Pt2S3 in R-3m
functional: HSE06 + SOC
intrinsic σ/τ at room temperature: 190 ×10¹⁸ per Ω m s
intrinsic σ/τ at 600 K: 190 ×10¹⁸ per Ω m s
intrinsic σ/τ at 900 K: 190 ×10¹⁸ per Ω m s

HfO6SnSr2 in Fm-3m, Mössbauer signal from 119Sn nuclei
functional: r²SCAN
δ(Sn) relative to CaSnO3 or SnO2: -0.03 mm/s
Mössbauer quadrupole splitting of tin: 0.00 mm/s

CoSb on amorphous HfO2
functional: r2SCAN with HSE06 band edges
remark: a learned potential made the glass; doubtful
p-type Schottky barrier height: 3.08 eV

Ag6F2SSe in P1, conduction electrons
functional: r2SCAN + SOC
remark: The undoped crystal's own electrons and holes change the coefficient by 10 μV/K or more up to 10¹⁸ per cm³ at 900 K, and the second set's often at heavier doping and lower temperature too. Those values hang on the gap, and on giving electrons and holes the same relaxation time. r2SCAN usually makes a gap too narrow. HSE06 gives these bands a gap of 1.28 eV
thermopower at 900 K for a doping level of 1e+18 cm⁻³: -317 uV/K
thermopower at 900 K for a doping level of 1e+19 cm⁻³: -346 uV/K
thermopower at 900 K for a doping level of 1e+20 cm⁻³: -179 uV/K

CuScZrSe4 in Imma, electrons
functional: HSE06 + SOC
peak thermoelectric power factor per relaxation time at room temperature for a thermopower magnitude of 100 μV/K or more: 1.7 ×10¹⁰ W/(m K² s)
peak thermoelectric power factor per relaxation time at 600 K for a thermopower magnitude of 100 μV/K or more: 6.1 ×10¹⁰ W/(m K² s)
peak thermoelectric power factor per relaxation time at 900 K for a thermopower magnitude of 100 μV/K or more: 30 ×10¹⁰ W/(m K² s)

Pt4Si in I4/m
functional: r²SCAN
formation energy from the elements: -0.37 eV per atom

Ce2N3Rh in Immm
functional: r²SCAN
ε1 at 633 nm: -0.52
imaginary relative permittivity (2nk) at 633 nm: 16

Co5Ni3Pt2 in Amm2
functional: OFR2
remark: doubtful: it includes the strain energy of another functional's geometry
formation energy from the elements: -0.01 eV per atom